DFT results

| Crystal | Symmetry | Functional | Rhodium 4d occupation number per atom | Occupied Rh 4d band center relative to the Fermi level [eV] | Platinum 5d occupation number per atom | Occupied Pt 5d band center relative to the Fermi level [eV] | Gallium 4s occupation number per atom | Occupied Ga 4s band center relative to the Fermi level [eV] |
|---|---|---|---|---|---|---|---|---|
| Rh2PtGa3 | #164 | r²SCAN | 8.4 | -3.07 | 9.0 | -4.40 | 1.0 | -8.27 |